DFT results

rSCAN predicts that gamma-CuI (F-43m) has a conventional cell volume (8 atoms) of 221.6 Å³ and a volume per atom of 27.69 Å³.